r2SCAN+rVV10 run on BaPt (Cmcm) finished: negative of the ratio of the real to the imaginary part of the permittivity at 1064 nm = 0.00, reflectance at 1064 nm = 44 %, light transmittance τv of a layer of thickness 10 nm under daylight illumination = 33 %, difference in %R between polarizations (λ = 1064 nm) = 16 points